molybdenum tungsten platinum silicide (MoWPt$_4$Si$_6$) (Pm) / r2SCAN / unit cell volume: 177.0 Å³ / number of atoms in the cell: 12
Ti2Zn3Si (C2/m) / r2SCAN / unit cell volume: 363.1 Å³ / number of atoms in the cell: 24
CdSbP (P4$_1$2$_1$2) / HSE06 / unit cell volume (Z = 8): 700.1 Å³
BaPbRu2O6 (I-42m) / PBE / unit cell volume: 260.0 Å³ / number of atoms in the cell: 20